Computed values

With DFT (PBE), we obtain for VNb2TaO8 (P2/m) (-1.5% biaxial strain in the (100) plane, other dimensions held) (remark: doubtful) a minimum first-shell coordination distance d_min of Nb of 1.899 Å and a largest Nb–ligand distance in the first coordination shell of 2.160 Å.